Computed values

Na₂Li₂IrO₄ (sodium lithium iridium oxide) [C2/m] / r2SCAN / unit cell volume (Z = 2): 200.3 Å³
wurtzite LiBr [P63mc] / r2SCAN / unit cell volume (4 atoms): 100.1 Å³ / volume per atom: 25.03 Å³